Ga2Ge2O7 [C2/m, no. 12] by DFT (r2SCAN) -> avg. Bader vol. (Ga) 7.7 Å³, avg. Bader vol. (Ge) 6.9 Å³, avg. Bader vol. (O) 13.5 Å³
Nb2Mn5AlB2 [P4/mbm, no. 127] by DFT (r2SCAN) -> avg. Bader vol. (Nb) 13.6 Å³, avg. Bader vol. (Mn) 12.3 Å³, avg. Bader vol. (Al) 10.1 Å³, avg. Bader vol. (B) 9.6 Å³
C40H24F4N2O8Rh2 [P-1] by r2SCAN+rVV10 -> avg. Bader vol. (N) 12.9 Å³, avg. Bader vol. (H) 6.5 Å³, avg. Bader vol. (Rh) 13.1 Å³, avg. Bader vol. (C) 10.3 Å³, avg. Bader vol. (O) 14.7 Å³, avg. Bader vol. (F) 16.0 Å³
Nb3MnB7 [Cmcm, no. 63] by DFT (r2SCAN) -> avg. Bader vol. (Nb) 11.9 Å³, avg. Bader vol. (Mn) 8.5 Å³, avg. Bader vol. (B) 8.0 Å³